Simulation summary

According to LDA+U, zinc-blende ZnTe has a unit cell volume of 213.9 Å³ and a number of atoms in the cell of 8.